1. La5O4(SeO3)2Cl3 (C2/m): r²SCAN m_e* 3.20 mₑ
2. AgCuZnSnTe4 (I-4), Cu vacancy: r2SCAN+rVV10 with HSE06 band edges transition level ε(-/0) measured from the VBM 0.06 eV, transition level ε(-/0) measured down from the CBM 0.38 eV
3. Sc2PdGa (P4/mmm): r²SCAN avg. Bader vol. (Sc) 11.4 Å³, avg. Bader vol. (Pd) 26.1 Å³, avg. Bader vol. (Ga) 24.3 Å³
4. bixbyite yttrium sesquioxide, yttrium–oxygen divacancy: PBE0 (remark: the host may rearrange around v_O–v_Y(+2)) transition level ε(-/2+) measured from the VBM 1.75 eV
5. Sc4IrPd3 (P4/mmm): MACE-MPA-0 (machine-learned potential) lowest optical-branch frequency at the BZ center (negative for an imaginary mode) 54.47 cm⁻¹
6. CuMg2WO6 (P1): r2SCAN+U critical temperature for antiferromagnetic order 7.2 K, MFA critical temperature T_c 13 K, Curie-Weiss temperature θ_CW -0.093 K, spin-wave bandwidth 10 meV, maximum magnon velocity 3.6 km s⁻¹, lowest magnon propagation speed 0.35 km s⁻¹
7. spinel ZnCr2Se4: r2SCANh formation energy -0.94 eV atom⁻¹
8. Ta3Si5C8 (P3m1): PET-OMat-S (machine-learned potential) (remark: without LO-TO splitting) highest Γ-point phonon frequency 808 cm⁻¹
9. SrCaSi(001)/hexagonal MoTe2(0001) interface: r2SCAN+rVV10 ideal work of separation (W_sep) 0.629 J/m², d_min (film–substrate) 3.25 Å, interfacial dipole energy -1.73 eV
10. Si(100)/InGaAs2(001) [zincblende (100)] interface: r2SCAN+rVV10 d_min (film–substrate) 2.35 Å
11. Sr5Sn2 (C2/c): r²SCAN nearest-neighbour Sr–Sn distance 3.34 Å
12. half-Heusler MnPtSn (F-43m): r²SCAN density of states at the Fermi level 0.56 per eV per atom